Calculated properties

Compound, Symmetry, Functional, Remark, Result
cesium lutetium sulfide (CsLuS2), "R-3m, no. 166", MACE-MPA-0 (machine-learned potential), -, "unit cell volume (hexagonal axes, Z = 3) 338.5 Å³; volume per atom 28.21 Å³"
MgCd4Se2Te3, R3m, GGA-PBEsol, -, cell volume (hexagonal axes) 944.8 Å³; number of atoms in the cell 30
sodium magnesium fluoride (NaMgF3), "Pnma, no. 62", PET-MAD-S 1.6 (machine-learned potential), -, unit-cell volume (20 atoms) 221.8 Å³; volume per atom 11.09 Å³
Y6CP2Se3, C2/m, r²SCAN, -, conventional cell volume 538.1 Å³; number of formula units Z 2
Pb4SeS3, "Pm-3m, no. 221", PET-OMAD-S (machine-learned potential), -, conventional cell volume 211.4 Å³; number of formula units Z 1
lithium palladium arsenide (LiPd7As2), "I4/mmm, no. 139", r²SCAN, -, volume of the unit cell 316.4 Å³; number of formula units Z 2
lead bismuth selenide (Pb3Bi2Se6), "R-3m, no. 166", optB86b-vdW, -, "unit cell volume (hexagonal axes, 33 atoms) 958.6 Å³"
barium hafnium niobium oxide (Ba3HfNb2O9), "P4/mmm, no. 123", r²SCAN, -, volume of the unit cell (15 atoms) 209.9 Å³
ZrTiNi4Si4, P4/mmm, r²SCAN, -, cell volume V 131.8 Å³; number of formula units Z 1; volume per atom 13.18 Å³
InSbTe, "P-3m1, no. 164", r2SCAN+rVV10, -, cell volume V (Z = 2) 212.2 Å³
NaAlS2, I4/mcm, GGA-PBEsol, -, unit-cell volume (Z = 4) 311.0 Å³; volume per atom 19.44 Å³
cobalt(II) chromate (CoCrO4), "Cmcm, no. 63", GGA-PBE, doubtful, unit cell volume (Z = 4) 283.9 Å³
thallium cadmium gold telluride (TlCd2AuTe3), "Cmcm, no. 63", r2SCAN+rVV10, -, cell volume (Z = 4) 872.2 Å³
Mn-Pt-Li compound MnPt4Li3, "Pmmm, no. 47", r²SCAN, -, unit cell volume 110.6 Å³; number of atoms in the cell 8
Ta-Ti-W compound Ta3TiW4, "Cmmm, no. 65", GGA-PBEsol, -, unit cell volume (Z = 2) 260.6 Å³
scandium platinum silicide (ScPt2Si2), "I4/mmm, no. 139", GGA-PBEsol, -, unit-cell volume (10 atoms) 158.7 Å³; volume per atom 15.87 Å³
barium strontium iron oxide (Ba2SrFe3O9), "P-3m1, no. 164", GGA-PBEsol, -, cell volume V 171.6 Å³; number of atoms in the cell 15
Pt3BBi, "C2/m, no. 12", r²SCAN, -, volume of the conventional unit cell 327.2 Å³; number of formula units Z 4
Ni2TiIn, Fm-3m, PBE0, -, unit-cell volume 223.0 Å³; number of formula units Z 4
lithium sodium molybdenum selenide (LiNaMoSe4), "I-4, no. 82", r2SCAN+D3(BJ), doubtful: it relaxed to a cell whose proportions differ from the given one's by over 8%, unit cell volume 418.8 Å³; number of formula units Z 2
NaNO3, C2221, r²SCAN, -, unit cell volume (Z = 4) 259.4 Å³
CoSbS3, Pnma, r²SCAN, -, cell volume (Z = 4) 377.4 Å³
3C-silicon carbide, -, r²SCAN, -, volume of the unit cell 83.20 Å³; number of atoms in the cell 8; volume per atom 10.40 Å³
Ta2Ru2PtCo3, C2/m, r2SCAN+SOC, -, unit cell volume (Z = 2) 214.4 Å³